According to DFT-r2SCAN, LaCoCuGa2 [P4/nmm] has an unscreened plasma frequency of 2.77 eV, a root mean square (RMS) electron velocity on the Fermi surface of 3.34 ×10⁵ m/s, a ρλ of 22.7 ×10⁻¹⁶ Ω m², a smallest intraband plasma frequency of 1.04 eV, a max. plasma freq. of 3.31 eV and a figure of merit ρλ along the optimal transport axis of 16.0 ×10⁻¹⁶ Ω m².
According to DFT-r2SCAN, VAu2Zn [P4/mmm] (remark: metallic, and in good metals electrons carry most of the heat) has a bulk-to-shear modulus ratio of 2.89, a P-wave velocity VP of 3.90 km/s, a shear wave velocity of 1.90 km/s, a mean acoustic wave velocity of 2.13 km/s, a Debye characteristic temperature of 252 K and a κL,min of 0.68 W/(m K).
According to DFT-r2SCAN, zirconium pentatelluride [Cmcm] has an intraband plasma frequency for a-axis polarisation of 0.94 eV, a Drude plasma frequency for E ∥ b of 0.15 eV, a plasma energy along the c direction of 0.87 eV and an average in-plane plasma frequency (r2SCAN) of 0.901 eV.
At the DFT-r2SCAN level, the (10-10) face of trititanium aluminide [P6_3/mmc] (TiAl termination above 2 Ti) shows a displacement of surface aluminum atoms away from the middle of the slab of -0.04 Å and a displacement of surface titanium atoms away from the middle of the slab of 0.00 Å.
At the r2SCAN+rVV10 with HSE06 band edges level, a Zn-on-Sb antisite defect (ZnSb) in Ba2ZnSb2 [Ibam] shows a transition level ε(2+/+) measured from the VBM of 0.12 eV, a transition level ε(2+/+) measured down from the CBM of 0.68 eV, a transition level ε(+/0) measured from the VBM of 0.46 eV, a transition level ε(+/0) measured down from the CBM of 0.34 eV, a transition level ε(0/-) measured from the VBM of 0.62 eV and a transition level ε(0/-) measured down from the CBM of 0.18 eV.
According to DFT-PBEsol, TiTaAlN [P-6m2] has a density of states N(E) averaged over approximately EF ± 0.2 eV of 0.419 states/eV per atom, an arithmetic mean of the Voigt and Reuss shear moduli of 117.7 GPa, a Hill-averaged Young's modulus of 293.1 GPa, a C11 of 326.8 GPa, a C12 of 126.5 GPa and a C13 of 118.3 GPa.
At the DFT-r2SCAN level, amorphous Co86B14 (remark: a learned potential made the glass) shows a mass per unit volume of 8.56 g/cm^3.
According to DFT-r2SCAN, rosiaite-type calcium metaantimonate has a closest Sb–O contact distance of 1.99 Å and a closest Ca–O contact distance of 2.40 Å.
According to r2SCAN+rVV10 with HSE06 band edges, S on Hg's site in HgCdS2 [Pna21] (in the growth that favours it most) has a formation energy at the VBM for charge state +2 of 0.87 eV, a formation energy at the VBM for charge state +1 of 1.16 eV, a formation energy at the VBM for charge state 0 of 1.72 eV, a formation energy at the VBM for charge state -1 of 3.13 eV and a formation energy at the VBM for charge state -2 of 4.32 eV.
According to r2SCAN+rVV10, Ga2TeS4 [I4/m] has a high-frequency edge of the phonon DOS of 407 cm⁻¹, an average phonon wavenumber of 210 cm⁻¹, a Debye characteristic temperature from the first moment of the phonon spectrum of 402 K, a largest gap in the phonon spectrum of 39 cm⁻¹, a ZPVE of 39.0 meV per atom and a specific heat at constant volume at 298 K of 0.398 J/g·K.
At the PBEsol+DMFT level, CrNi6Sn [P4/mmm] ([001] axis strained uniaxially by +1%) shows a max. long-lived d moment (PM state) of 2.179 Bohr magnetons and a largest instantaneous d-shell magnetic moment of 2.858 Bohr magnetons.
At the DFT-r2SCAN level, KAg2VO4 [I-42m] shows a formation energy per atom of -1.64 eV per atom.
At the r2SCAN with HSE06 band edges level, a Te vacancy defect (VTe) in ScAlTeO6 [P-31c] (at the defect's most favorable μ limit) (remark: further charges may be stable) shows a formation energy at the VBM for charge state +4 of 4.69 eV, a formation energy at the VBM for charge state +3 of 5.09 eV, a formation energy at the VBM for charge state +2 of 6.39 eV, a formation energy at the VBM for charge state +1 of 7.98 eV, a formation energy at the VBM for charge state 0 of 9.91 eV and a formation energy at the VBM for charge state -1 of 12.53 eV.
At the r2SCAN+rVV10 level, C14H17FN2O2S [P2_1] shows a b-axis electron effective mass of 3.6 m₀ and a me* along a of 7.2 m₀.
At the DFT-r2SCAN level, Ti2Cu3 [P4/nmm] shows a small-sphere absorption in water over the 400–700 nm range of 14 μm²/μm³ and a small-sphere absorption in water over the 700–1350 nm range of 4.1 μm²/μm³.
According to r2SCAN+rVV10, Ga2V3S6 [P-3] has a formation energy per atom of -0.95 eV per atom.
According to r2SCAN+rVV10, amorphous Zn50Sn38Ga12 oxide (remark: a learned potential made the glass) has a mass per unit volume of 6.10 g/cm^3.
At the DFT-r2SCAN level, Y4SiTeS2 [P2/m] shows a computed electronic band gap of 0.00 eV.
According to DFT-r2SCAN, UCuAs2 [P4/nmm] has a n(U 6d) per atom summed over filled states of 2.7, a n(U 5f) per atom summed over filled states of 3.0, a barycentre of the filled part of the U 5f band referenced to the Fermi energy of -0.92 eV, a n(Cu 3d) per atom summed over filled states of 9.7, a barycentre of the filled part of the Cu 3d band referenced to the Fermi energy of -3.60 eV and a n(As 4s) per atom summed over filled states of 1.5.
According to DFT-r2SCAN, Zr2CuZn [P4/mmm] has a real relative permittivity (n² − k²) at 633 nm of -1.9 and an imaginary dielectric function ε2(633 nm) of 21.
According to r2SCAN+rVV10 with HSE06 band edges, P-1 HfZrO4(001) [baddeleyite (001)] on R-3 BaSnF6(10-10) has a valence band discontinuity ΔEv (positive if higher in HfZrO4) of 3.62 eV and a conduction band discontinuity ΔEc (positive if higher in HfZrO4) of 1.24 eV.
According to DFT-r2SCAN, Y2Ir3PdGe4 [P-4m2] has an Y 4d partial density of states at the Fermi level per eV per Y atom of 0.55, an Ir 5d partial density of states at the Fermi level per eV per Ir atom of 0.45, a Pd 4d partial density of states at the Fermi level per eV per Pd atom of 0.36, a Ge 4s partial density of states at the Fermi level per eV per Ge atom of 0.023 and a Ge 4p partial density of states at the Fermi level per eV per Ge atom of 0.29.
According to DFT-r2SCAN, LiNbIrIn [F-43m] has a shear modulus of 75.8 GPa, an E-modulus of 198 GPa, a Poisson ratio (ν) of 0.30, a theoretical density of 10.7 g/cm^3, a bulk modulus under hydrostatic loading of 167 GPa and an elastic anisotropy index Aᵁ of 0.61.
According to DFT-r2SCAN, the (116) face of Zr2Sb [I4/mmm] has a work function φ of 3.64 eV.
According to r2SCAN+rVV10, Bi16Se3 [R-3m] has a formation energy per atom of -0.11 eV per atom.
According to r2SCAN+rVV10 with dielectric-dependent hybrid r2SCAN band edges, P-4m2 Si3Ge(112) [diamond structure (110)] on F-43m BeTe(110) (remark: not checked against measurements) has a valence band discontinuity ΔEv (positive if higher in Si3Ge) of 0.72 eV and a conduction band discontinuity ΔEc (positive if higher in Si3Ge) of -1.21 eV.
According to HSE06+SOC, Lu3BiO3 [C2/m] has an undoped thermopower S at 300 K with relaxation time inversely proportional to the DOS of 845 uV/K, an undoped thermopower S at 600 K with relaxation time inversely proportional to the DOS of 461 uV/K and an undoped thermopower S at 900 K with relaxation time inversely proportional to the DOS of 339 uV/K.
According to DFT-PBEsol, YTh2C6 [C2/c] has a theoretical density of 7.88 g/cm^3, an E_compound − E_competing phases of 46 meV per atom and an electronic DOS g(EF) of 0.31 per eV per atom.
According to mBEEF, WAl4 [I4/m] has a density of states N(E) averaged over approximately EF ± 0.2 eV of 0.492 states/eV per atom.
At the DFT-HSE06 level, K3Ag3As2 [R-3m] shows a computed minimum direct energy gap of 1.64 eV.
At the DFT-r2SCAN level, TlSr2SbO6 [P2_1/c] shows a mean Tl Bader volume of 15.1 Å^3, a mean Sr Bader volume of 16.3 Å^3, a mean Sb Bader volume of 8.9 Å^3 and a mean O Bader volume of 13.9 Å^3.
At the DFT-r2SCAN level, Y2PdAs2 [P63mc] shows an incompressibility of 94 GPa.